First-principles data

Task: estimate the PET-OMAD-S (machine-learned potential) result for TaVSi2As2 [P4mm].
Answer: bulk modulus B 156 GPa